crystal; space group; functional; remark; result
CuEuSF; P4/nmm, No. 129; HSE12s; -; volume of the unit cell (Z = 2) 136.0 Å³
Al2GaInO6; Cm, No. 8; MACE-MPA-0 (machine-learned potential); -; "unit-cell volume 225.6 Å³; number of formula units Z 2"
Pb2GeO4; Fddd, No. 70; r²SCAN; -; cell volume (Z = 8) 915.5 Å³
Co4Ir2MoW; Amm2, No. 38; r²SCAN; doubtful; "cell volume 202.7 Å³; number of formula units Z 2"